DFT (r2SCAN) gives Rb4KZn3F12 (space group Im-3m) an energy above hull of 4 meV/atom, a cohesive energy of 3.66 eV/atom, a states at Fermi level of 0.25 per eV per atom, an unenhanced Sommerfeld coefficient of 12.0 mJ/(mol K²) and a density of 4.34 g/cm³.

r²SCAN+rVV10 gives Y5Se5S2 (space group C2/m) an energy above hull of 0.0 meV/atom, a cohesive energy of 5.70 eV/atom, a states at Fermi level of 0.13 per eV per atom, an unenhanced Sommerfeld coefficient of 3.7 mJ/(mol K²) and a density of 5.05 g/cm³.

DFT (r2SCAN) gives K2RhOs3O12 (space group R-3m) an energy above hull of 52 meV/atom, a cohesive energy of 4.90 eV/atom, a states at Fermi level of 0.36 per eV per atom, an unenhanced Sommerfeld coefficient of 15.1 mJ/(mol K²), a density of 6.12 g/cm³ and a formation energy with spin-orbit coupling of -1.264 eV/atom.

DFT-PBEsol predicts that Ba3SSe2 (space group P-3m1) has a heat capacity at constant pressure at 300 K of 148.56 J/(mol K), an entropy at 298.15 K of 262.44 J/(mol K), a long-wavelength refractive index (mean over directions) of 2.312 and a birefringence (extraordinary less ordinary index) of -0.002.

DFT (r2SCAN) gives CuAlGeS4 (space group I-4) an isochoric heat capacity (50 K) of 35.7 J/(mol K), an isochoric heat capacity (100 K) of 80.5 J/(mol K), an isochoric heat capacity (200 K) of 131.6 J/(mol K), an isochoric heat capacity (298 K) of 151.9 J/(mol K), an isochoric heat capacity (600 K) of 168.7 J/(mol K) and an isochoric heat capacity (1000 K) of 172.2 J/(mol K).

DFT (r2SCAN) gives VRhPt4 (space group Cmc21) an energy above hull of 12 meV/atom, a cohesive energy of 5.85 eV/atom, a states at Fermi level of 0.79 per eV per atom, an unenhanced Sommerfeld coefficient of 11.22 mJ/(mol K²), a density of 17.72 g/cm³ and a formation energy with spin-orbit coupling of -0.370 eV/atom.

DFT (r2SCAN) gives La2Ir3ZnSb4 (space group P-4m2) an energy above hull of 89 meV/atom, a cohesive energy of 4.81 eV/atom, a states at Fermi level of 0.45 per eV per atom, an unenhanced Sommerfeld coefficient of 10.5 mJ/(mol K²), a density of 10.49 g/cm³ and a formation energy with spin-orbit coupling of -0.708 eV/atom.

DFT (r2SCAN) gives Ti2Co2Ni2GaAl (space group P-4m2) an energy above hull of 0.0 meV/atom, a cohesive energy of 4.90 eV/atom, a states at Fermi level of 0.21 per eV per atom, an unenhanced Sommerfeld coefficient of 3.92 mJ/(mol K²) and a density of 7.09 g/cm³.

r²SCAN+rVV10 gives Nb2PtTe6 (space group C2/m) an energy above hull of 38 meV/atom, a cohesive energy of 4.32 eV/atom, a states at Fermi level of 0.21 per eV per atom, an unenhanced Sommerfeld coefficient of 4.50 mJ/(mol K²), a density of 7.74 g/cm³ and a formation energy with spin-orbit coupling of -0.454 eV/atom.

DFT (r2SCAN) gives clinopyroxene MgGeO3 (space group C2/c) a vibrational entropy (50 K) of 2.5 J/(mol K), a vibrational entropy (100 K) of 14.0 J/(mol K), a vibrational entropy (200 K) of 47.0 J/(mol K), a vibrational entropy (298 K) of 78.0 J/(mol K), a vibrational entropy (600 K) of 149.5 J/(mol K) and a vibrational entropy (1000 K) of 209.5 J/(mol K). When MgGeO3 (phase not stated) is measured, the standard entropy is 70.5 J/(mol K) (298 K).

PBEsol+DMFT gives Mo (space group Ibam) an electronic heat capacity coefficient γ of 3.109 mJ/(mol K²). When Mo (Im-3m) is measured, the Sommerfeld coefficient is 1.84 mJ/(mol K²).

DFT (r2SCAN) gives Mg3Zn2Ga2 (space group Immm) an energy above hull of 43 meV/atom, a cohesive energy of 2.09 eV/atom, a states at Fermi level of 0.27 per eV per atom, an unenhanced Sommerfeld coefficient of 4.41 mJ/(mol K²) and a density of 4.52 g/cm³.

DFT (r2SCAN) gives Mn3CrTe4 (space group P-3m1) an energy above hull of 77 meV/atom, a cohesive energy of 3.26 eV/atom, a states at Fermi level of 0.51 per eV per atom, an unenhanced Sommerfeld coefficient of 9.60 mJ/(mol K²), a density of 6.28 g/cm³ and a formation energy with spin-orbit coupling of -0.469 eV/atom.

r²SCAN+U predicts that K3FeOs2O9 (space group P-3m1) has an energy above hull of 22 meV/atom, a states at Fermi level of 0.33 per eV per atom, an unenhanced Sommerfeld coefficient of 11.7 mJ/(mol K²), a density of 6.51 g/cm³ and a formation energy with spin-orbit coupling of -1.602 eV/atom.

DFT (r2SCAN) predicts that Sc2MgZr (space group P4mm) has an energy above hull of 51 meV/atom, a cohesive energy of 3.85 eV/atom, a states at Fermi level of 0.53 per eV per atom, an unenhanced Sommerfeld coefficient of 5.00 mJ/(mol K²) and a density of 3.59 g/cm³.

PBEsol+DMFT predicts that NiAl3 (space group P6_3/mmc) has an electronic heat capacity coefficient γ of 4.912 mJ/(mol K²).

PET-OMAD-S (machine-learned potential) gives AlGa3P3As (space group Pm) a lowest optical phonon at the zone centre (negative if imaginary) of 59.05 cm⁻¹, a mean linear thermal expansion coefficient at 300 K of 5.508 10⁻⁶/K, a mean Grüneisen parameter at 300 K of 0.711, a heat capacity at constant pressure at 300 K of 176.88 J/(mol K) and an entropy at 298.15 K of 218.00 J/(mol K).

DFT (r2SCAN) predicts that Zr6Bi2Sb (space group P-62m) has an energy above hull of 33 meV/atom, a cohesive energy of 5.08 eV/atom, a states at Fermi level of 0.88 per eV per atom, an unenhanced Sommerfeld coefficient of 18.63 mJ/(mol K²), a density of 8.50 g/cm³ and a formation energy with spin-orbit coupling of -0.472 eV/atom.

r²SCAN+rVV10 predicts that Cs4U(SCN)8 (space group P4/n) has a vibrational entropy (50 K) of 197 J/(mol K), a vibrational entropy (100 K) of 412 J/(mol K), a vibrational entropy (200 K) of 708 J/(mol K), a vibrational entropy (298 K) of 914 J/(mol K), a vibrational entropy (600 K) of 1325 J/(mol K) and a vibrational entropy (1000 K) of 1662 J/(mol K).

DFT (r2SCAN) predicts that SrIrAl9 (space group P6_3/mmc) has an energy above hull of 1 meV/atom, a cohesive energy of 4.14 eV/atom, a states at Fermi level of 0.34 per eV per atom, an unenhanced Sommerfeld coefficient of 8.8 mJ/(mol K²), a density of 4.25 g/cm³ and a formation energy with spin-orbit coupling of -0.389 eV/atom.

PBEsol, harmonic, at constant volume gives La4O (space group Pm-3m) a harmonic heat capacity at 298 K by PBEsol of 119.5 J/(mol K).

r²SCAN+rVV10 gives melt-quenched amorphous HfAlOx (Hf:Al = 54:46) (remark: a learned potential made the glass) a vibrational entropy at 300 K of 2.09 k_B per atom and a zero-point energy of 77.3 meV/atom.

DFT (r2SCAN) gives Ni5Cu (space group Amm2) an energy above hull of 62 meV/atom, a cohesive energy of 4.46 eV/atom, a states at Fermi level of 1.26 per eV per atom, an unenhanced Sommerfeld coefficient of 17.76 mJ/(mol K²) and a density of 9.25 g/cm³.

DFT (r2SCAN) predicts that SrMgGe (space group Pnma) has a vibrational entropy (50 K) of 11.4 J/(mol K), a vibrational entropy (100 K) of 38.4 J/(mol K), a vibrational entropy (200 K) of 80.4 J/(mol K), a vibrational entropy (298 K) of 108.3 J/(mol K), a vibrational entropy (600 K) of 159.3 J/(mol K) and a vibrational entropy (1000 K) of 197.1 J/(mol K).

DFT (r2SCAN) predicts that Co2Rh3Ir3 (space group Immm) has an energy above hull of 50 meV/atom, a cohesive energy of 5.87 eV/atom, a states at Fermi level of 0.96 per eV per atom, an unenhanced Sommerfeld coefficient of 18.08 mJ/(mol K²), a density of 15.7 g/cm³ and a formation energy with spin-orbit coupling of 0.015 eV/atom.

DFT (r2SCAN) predicts that 24R-SiC has a vibrational entropy (50 K) of 0.2 J/(mol K), a vibrational entropy (100 K) of 1.4 J/(mol K), a vibrational entropy (200 K) of 7.8 J/(mol K), a vibrational entropy (298 K) of 16.2 J/(mol K), a vibrational entropy (600 K) of 40.6 J/(mol K) and a vibrational entropy (1000 K) of 63.2 J/(mol K). As measured, SiC (phase not stated) has a standard entropy of 17 J/(mol K) (298 K).

DFT (r2SCAN) gives Ni3Rh3S8 (space group R-3m) an energy above hull of 0.0 meV/atom, a cohesive energy of 4.42 eV/atom, a states at Fermi level of 0.50 per eV per atom, an unenhanced Sommerfeld coefficient of 16.4 mJ/(mol K²) and a density of 5.50 g/cm³.

PBEsol+DMFT predicts that B19 MoIr (-2% uniaxial deformation along [001]) has an electronic heat capacity coefficient γ of 3.376 mJ/(mol K²).

DFT (r2SCAN) gives Ba2NH (space group R-3m) a vibrational entropy (50 K) of 22.8 J/(mol K), a vibrational entropy (100 K) of 54.8 J/(mol K), a vibrational entropy (200 K) of 100.0 J/(mol K), a vibrational entropy (298 K) of 132.4 J/(mol K), a vibrational entropy (600 K) of 196.0 J/(mol K) and a vibrational entropy (1000 K) of 245.6 J/(mol K).

PBEsol+DMFT gives VZnCd2Al3 (space group C2/m) an electronic heat capacity coefficient γ of 6.279 mJ/(mol K²).

PBEsol+DMFT gives a (100)-oriented LaRhNiGa2 surface (space group P4/nmm) (slab thickness = 4.3 Å) an electronic heat capacity coefficient γ of 4.480 mJ/(mol K²).

r²SCAN+rVV10 gives Tl2ScSnSe4 (space group P2/m) an energy above hull of 20 meV/atom, a cohesive energy of 3.85 eV/atom, a states at Fermi level of 0.32 per eV per atom, an unenhanced Sommerfeld coefficient of 6.08 mJ/(mol K²), a density of 6.94 g/cm³ and a formation energy with spin-orbit coupling of -0.914 eV/atom.